First-principles data

[r2SCAN+rVV10] hematite (Fe2O3): density = 5.37 g/cm³, energy above competing phases = -89 meV/atom, cohesive energy = 5.41 eV/atom [measured: density = 5.25 g/cm³ (hexagonal, 298 K), cohesive energy = 4.97 eV per atom (rhombohedral, atomization enthalpy at 298 K, thermochemical cycle)]
[r2SCAN+rVV10] RbBSe3 (space group P21/c): density = 4.19 g/cm³, energy above competing phases = -9 meV/atom, cohesive energy = 3.71 eV/atom
[r²SCAN] Gd2O3 (space group Pnma): density = 8.93 g/cm³, energy above competing phases = 81 meV/atom, cohesive energy = 6.95 eV/atom [measured: Gd2O3 (Ia-3): density = 7.6 g/cm³ (X-ray density)]
[r2SCAN+rVV10] CsInSn2Te6 (space group P1): density = 5.29 g/cm³, energy above competing phases = 6 meV/atom, cohesive energy = 3.02 eV/atom
[r²SCAN] Sr2Sb2Te (space group I4/mmm): density = 5.38 g/cm³, energy above competing phases = 99 meV/atom, cohesive energy = 3.39 eV/atom, states at Fermi level = 0.20 per eV per atom
[r2SCAN+rVV10] PbCdO3 (space group R-3): density = 8.83 g/cm³, energy above competing phases = -6 meV/atom, cohesive energy = 3.78 eV/atom
[r2SCAN+rVV10] K3Au4Te8 (space group P4/m): density = 6.42 g/cm³, energy above competing phases = 65 meV/atom, cohesive energy = 2.95 eV/atom, states at Fermi level = 0.44 per eV per atom
[r²SCAN] ordered Mg0.6Cd0.4 (space group P4/mbm): density = 4.47 g/cm³, energy above competing phases = 66 meV/atom, cohesive energy = 1.49 eV/atom, states at Fermi level = 0.33 per eV per atom
[LDA] Sr2(BH4)I3 (space group P3m1): density = 4.19 g/cm³
[PBEsol] SiPt (space group Pmma): density = 12.96 g/cm³, mean distance to the nearest neighbour = 2.519 Å, lattice constant a = 4.750 Å, lattice constant b = 2.833 Å, lattice constant c = 4.250 Å, mean distance from the Si site to its 12 nearest neighbours = 2.748 Å [measured: SiPt (MnP type, Pnma): density = 12.394 g/cm³ (X-ray density)]
[r²SCAN] LaCoN3 (space group C2/m): density = 5.07 g/cm³, energy above competing phases = 36 meV/atom, cohesive energy = 5.21 eV/atom
[PBEsol] Mg5Cd (space group P-62m): density = 2.997 g/cm³, mean distance to the nearest neighbour = 3.098 Å, lattice constant a = 5.426 Å, lattice constant c = 5.084 Å, mean distance from Cd to its 12 nearest neighbours = 3.117 Å, mean distance from Mg to its 12 nearest neighbours = 3.128 Å
[r2SCAN+U+rVV10] Cs3HgMn2Cl9 (space group R-3m): density = 4.05 g/cm³, energy above competing phases = 9 meV/atom
[r²SCAN] Sr2LuTaO6 (space group R-3): density = 7.51 g/cm³, energy above competing phases = 8 meV/atom, cohesive energy = 6.74 eV/atom
[r2SCAN+U+rVV10] AgMnF4 (space group P-1): density = 5.33 g/cm³, energy above competing phases = 33 meV/atom
[PBEsol] ThIr3B2 (space group P6/mmm): density = 16.79 g/cm³, states at Fermi level = 0.37 per eV per atom
[r²SCAN] Pb2ThSi2O8 (space group P3): density = 6.95 g/cm³, energy above competing phases = 64 meV/atom, cohesive energy = 6.08 eV/atom
[r²SCAN] ordered Mg0.2Hg0.4Cd0.4Te (space group I-4m2): density = 6.11 g/cm³, energy above competing phases = 1 meV/atom, cohesive energy = 2.13 eV/atom
[r2SCAN+rVV10] La3OsI3 (space group I4132): density = 6.68 g/cm³, energy above competing phases = 22 meV/atom, cohesive energy = 4.87 eV/atom, states at Fermi level = 0.77 per eV per atom
[r2SCAN+rVV10] Cs2TlRhF6 (space group Fm-3m): density = 5.96 g/cm³, cohesive energy = 3.95 eV/atom
[r2SCAN+D4] SbIBr2Cl6 (space group C2): density = 2.90 g/cm³, energy above competing phases = 21 meV/atom
[r2SCAN+rVV10] LiSrP (space group P-6m2): density = 3.12 g/cm³, energy above competing phases = 90 meV/atom, cohesive energy = 3.44 eV/atom
[r²SCAN] UCo3B2 (space group P6/mmm): density = 11.35 g/cm³, energy above competing phases = -47 meV/atom, cohesive energy = 5.69 eV/atom, states at Fermi level = 0.40 per eV per atom
[r²SCAN] RhPdAl2 (space group P4/mmm): density = 7.96 g/cm³, energy above competing phases = 39 meV/atom, cohesive energy = 5.19 eV/atom, states at Fermi level = 0.27 per eV per atom